First-principles data

Q: What does DFT (PBEsol) give for Y10PN (P2/m)?
A: The cell volume is 331.9 Å³ and the number of atoms in the cell is 12.

Task: estimate the DFT (r2SCAN) result for C49 ZrSi2.
Answer: unit cell volume 200.9 Å³ and number of formula units Z 4

Task: estimate the N12 result for NbCo2Al5 (I4/mmm).
Answer: unit cell volume 213.1 Å³, number of formula units Z 2 and volume per atom 13.32 Å³

Task: estimate the hybrid DFT (HSE06) result for NbCo4Pt (F-43m) (remark: doubtful).
Answer: unit-cell volume 316.6 Å³ and number of atoms in the cell 24

Q: What does r2SCAN+rVV10 give for Sr11YTi8O28 (Cm)?
A: The unit cell volume (96 atoms) is 1224 Å³.

Task: estimate the DFT (r2SCAN) result for CaIn2O4 (Pnma).
Answer: unit cell volume (Z = 4) 352.2 Å³

Task: estimate the DFT (r2SCAN) result for Cr4AlB5 (Cmcm).
Answer: cell volume (40 atoms) 347.2 Å³

Q: What does DFT (PBEsol) give for SrCa3Cu2Sb2 (P-4m2)?
A: The unit cell volume (8 atoms) is 205.6 Å³ and the volume per atom is 25.70 Å³.

Task: estimate the r2SCAN+rVV10 result for B2 ScIr (Pm-3m).
Answer: cell volume 32.81 Å³ and number of formula units Z 1

Q: What does DFT (r2SCAN) give for TaV4Ru5 (P4/mmm)?
A: The volume of the conventional unit cell (Z = 1) is 138.7 Å³ and the volume per atom is 13.87 Å³.

Q: What does PET-MAD-S 1.6 (machine-learned potential) give for Sr2HFBr2 (P-4m2)?
A: The cell volume V is 131.3 Å³ and the number of formula units Z is 1.

Task: estimate the DFT (r2SCAN) result for Ho6Pd2In (Immm).
Answer: volume of the conventional unit cell (Z = 4) 939.6 Å³ and volume per atom 26.10 Å³